DFT results

DFT (r2SCAN) predicts that Ti<sub>3</sub>GaO (Cmcm) has a partial DOS of Ti 3d states at E<sub>F</sub> per eV and Ti atom of 0.97, a partial DOS of Ga 4s states at E<sub>F</sub> per eV and Ga atom of 0.012, a partial DOS of Ga 4p states at E<sub>F</sub> per eV and Ga atom of 0.15 and a partial DOS of O 2p states at E<sub>F</sub> per eV and O atom of 0.042.
DFT (r2SCAN) gives Mg<sub>2</sub>Pd<sub>4</sub>SnSb (R-3m) a partial DOS of Pd 4d states at E<sub>F</sub> per eV and Pd atom of 0.22, a partial DOS of Sn 5s states at E<sub>F</sub> per eV and Sn atom of 0.10, a partial DOS of Sn 5p states at E<sub>F</sub> per eV and Sn atom of 0.59, a partial DOS of Sb 5s states at E<sub>F</sub> per eV and Sb atom of 0.12 and a partial DOS of Sb 5p states at E<sub>F</sub> per eV and Sb atom of 0.45.
DFT (r2SCAN) gives Hf3Zr3MnTe2 (P-62m) a partial DOS of Hf 5d states at E<sub>F</sub> per eV and Hf atom of 0.56, a partial DOS of Zr 4d states at E<sub>F</sub> per eV and Zr atom of 0.65, a partial DOS of Mn 3d states at E<sub>F</sub> per eV and Mn atom of 0.59, a partial DOS of Te 5s states at E<sub>F</sub> per eV and Te atom of 0.007 and a partial DOS of Te 5p states at E<sub>F</sub> per eV and Te atom of 0.037.
DFT (r2SCAN) gives Sr<sub>3</sub>IrC<sub>4</sub> (C2/m) a partial DOS of Sr 4d states at E<sub>F</sub> per eV and Sr atom of 0.35, a partial DOS of Ir 5d states at E<sub>F</sub> per eV and Ir atom of 0.15 and a partial DOS of C 2p states at E<sub>F</sub> per eV and C atom of 0.20.